Q: What does r2SCAN meta-GGA give for hexagonal YNi3AuB in P6/mmm?
A: The highest NQR line (B) is 0.209 MHz.